DFT results

r²SCAN+rVV10 gives Pmc21 ScAlN2(010) on Fm-3m Ir(100) (remark: an idealized interface; this method failed its lab check) an inverse areal capacitance of the interface with ions held fixed of -1.2 m²/F and a clamped-ion EOT penalty of -0.4 angstrom.
r²SCAN+rVV10 predicts that RuAl(100) with a SiC$_{2}$N$_{4}$(100) (distorted by relaxation) overlayer (remark: an idealized interface; this method failed its lab check) has an inverse areal capacitance of the interface with ions held fixed of -7.4 m²/F and a clamped-ion EOT penalty of -2.5 angstrom.